Calculated properties

Q: What does GGA-PBEsol give for FeCoPt4Ni4 (space group P4mm)?
A: The volume of the unit cell is 125.2 Å³ and the number of atoms in the cell is 10.